PBE predicts that a tetragonal LaB5C(110) slab (space group P4mm) (5.9 Å thick) has a surface electron affinity of 4.4 eV. SCAN predicts that a hexagonal KSn2AsBr2(11-20) slab (space group P-6m2) (6.3 Å thick) has a surface electron affinity of 4.2 eV.